{"formula": "CsSrSb", "sg": "P4/nmm", "xc": "optB88-vdW", "unit cell volume [Å³]": 290.8, "number of formula units Z": 2}
{"formula": "monoclinic HgAu2SnSe4", "sg": "Pc", "xc": "r2SCAN+rVV10", "unit-cell volume (Z = 2) [Å³]": 438.6}
{"formula": "cubic HgSe2", "sg": "Pa-3", "xc": "MACE-MPA-0 (machine-learned potential)", "unit cell volume (Z = 4) [Å³]": 323.4}
{"formula": "BeZn3Te4", "sg": "P-43m", "xc": "BEEF-vdW", "cell volume V [Å³]": 226.0, "number of atoms in the cell": 8, "volume per atom [Å³]": 28.25}
{"formula": "tetragonal VWMoPd", "sg": "I4mm", "xc": "r²SCAN", "unit-cell volume [Å³]": 478.4, "number of formula units Z": 8}
{"formula": "tetragonal ThOs2Ge2", "sg": "I4/mmm", "xc": "GGA-PBEsol", "unit-cell volume (10 atoms) [Å³]": 180.3}
{"formula": "trigonal AgGaP2Se6", "sg": "P-31c", "xc": "HSE06+D3", "cell volume [Å³]": 445.4, "number of atoms in the cell": 20}
{"formula": "TaSbO5", "sg": "P4/n", "xc": "optB88-vdW", "unit cell volume (14 atoms) [Å³]": 188.9, "volume per atom [Å³]": 13.49}
{"formula": "hexagonal TiSn", "sg": "P63/mmc", "xc": "MACE-MPA-0 (machine-learned potential)", "volume of the conventional unit cell (4 atoms) [Å³]": 106.0, "volume per atom [Å³]": 26.49}
{"formula": "rhombohedral Y2Rh3Zn", "sg": "R-3m", "xc": "r²SCAN", "volume of the unit cell (hexagonal axes) [Å³]": 316.8, "number of formula units Z": 3}
{"formula": "orthorhombic Nb2WSi6", "sg": "C222", "xc": "r²SCAN", "unit cell volume [Å³]": 254.1, "number of atoms in the cell": 18}
{"formula": "trigonal PbSi7C8", "sg": "P3m1", "xc": "PET-OMat-S (machine-learned potential)", "volume of the conventional unit cell (16 atoms) [Å³]": 182.0, "volume per atom [Å³]": 11.37}